When interstitial Na in a-AlO (atomic ratio Al:O = 40:60) (averaged over sites, E_F = E_VBM, μ_Na from bcc Na) is calculated with r²SCAN (remark: the same calculation in HSE06 failed its lab check; a learned potential made the glass), the formation energy E^f[X^q] at q = +1 is -2.75 eV and the formation energy E^f[X^q] at q = 0 is 1.57 eV.
We ran r²SCAN on an O vacancy in a-WO (atomic ratio W:O = 25:75) (mean of the individual site values, E_F at the valence band top, Δμ = 0 relative to the O₂ molecule) (remark: the same calculation in HSE06 failed its lab check; a learned potential made the glass) and found that its formation energy E^f[X^q] at q = +2 is -1.73 eV and its formation energy E^f[X^q] at q = 0 is 3.28 eV.
When Se incorporated on the O site in a-ZrO (atomic ratio Zr:O = 33.3:66.7) (mean over defect sites, Fermi level at the valence band maximum, relative to trigonal Se and gas-phase O₂ molecules) is calculated with r²SCAN (remark: the same calculation in HSE06 failed its lab check; a learned potential made the glass), the formation energy E^f[X^q] at q = +2 is 1.71 eV, the formation energy E^f[X^q] at q = +1 is 3.60 eV, the formation energy E^f[X^q] at q = 0 is 4.82 eV and the formation energy E^f[X^q] at q = -1 is 8.54 eV.
We ran r²SCAN on interstitial Fe in amorphous SiO2 (mean over sites, Fermi level at the valence band's top, against bcc Fe) (remark: the same calculation in HSE06 failed its lab check; a learned potential made the glass) and found that its formation energy E^f[X^q] at q = +2 is -2.23 eV, its formation energy E^f[X^q] at q = +1 is -0.21 eV and its formation energy E^f[X^q] at q = 0 is 3.63 eV.
We ran CCSD(T) embedded in RPA+ on a neutral O vacancy in Y3Al5O12 (garnet, charge 0) (remark: this method missed its lab check) and found that its defect formation energy (reference: ½ O₂, isolated molecule) is 7.26 eV.
When As incorporated on the Te site in a-TeO (atomic ratio Te:O = 33.3:66.7) (mean over sites, Fermi level at the valence band's top, against black As and trigonal Te) is calculated with r²SCAN (remark: the same calculation in HSE06 failed its lab check; a learned potential made the glass), the formation energy E^f[X^q] at q = +1 is -1.40 eV, the formation energy E^f[X^q] at q = 0 is 0.46 eV and the formation energy E^f[X^q] at q = -1 is 0.85 eV.
We ran RPA+ on r2SCAN's orbitals on a neutral O vacancy in rock-salt magnesium monoxide (q = 0) (remark: this method missed its lab check) and found that its defect formation energy (reference: ½ O₂, isolated molecule) is 7.47 eV.
When O vacancy in amorphous ZnSnO3 (mean over sites, Fermi level at the valence band's top, against O2 molecules) is calculated with r²SCAN (remark: the same calculation in HSE06 failed its lab check; a learned potential made the glass; only 2 of 6 sites gave a value), the formation energy E^f[X^q] at q = -2 is 8.02 eV.
When a neutral O vacancy (on the site with bonds of Ga 1.87, Ga 2.01, Ga 2.08, Ga 2.08 Å) in β-gallium sesquioxide (q = 0) is calculated with RPA+ on HSE06's orbitals (remark: this method missed its lab check), the defect formation energy (reference: ½ O₂, isolated molecule) is 5.40 eV.
We ran r²SCAN on Mo incorporated on the Hf site in a-HfSiNO (atomic ratio Hf:Si:N:O = 18.2:18.2:18.2:45.5) (site average, Fermi energy at the valence-band edge, relative to body-centred cubic molybdenum and hexagonal close-packed hafnium) (remark: the same calculation in HSE06 failed its lab check in oxides; a learned potential made the glass) and found that its formation energy E^f[X^q] at q = +2 is 3.63 eV, its formation energy E^f[X^q] at q = +1 is 4.27 eV, its formation energy E^f[X^q] at q = 0 is 5.60 eV and its formation energy E^f[X^q] at q = -1 is 7.84 eV.
When Bi incorporated on the Nb site in a-NbO (atomic ratio Nb:O = 28.6:71.4) (average over sites, Fermi level at the valence band maximum, referenced to rhombohedral Bi and body-centred cubic Nb) is calculated with r²SCAN (remark: the same calculation in HSE06 failed its lab check; a learned potential made the glass), the formation energy E^f[X^q] at q = +1 is 6.43 eV, the formation energy E^f[X^q] at q = 0 is 7.35 eV, the formation energy E^f[X^q] at q = -1 is 9.15 eV, the formation energy E^f[X^q] at q = -2 is 9.75 eV and the formation energy E^f[X^q] at q = -3 is 12.98 eV.
We ran r²SCAN on Te on Ga's site in amorphous InGaZnO4 (mean over sites, Fermi level at the valence band's top, against trigonal Te and α-Ga) (remark: the same calculation in HSE06 failed its lab check; a learned potential made the glass; only 3 of 6 sites gave a value) and found that its formation energy E^f[X^q] at q = 0 is 4.64 eV.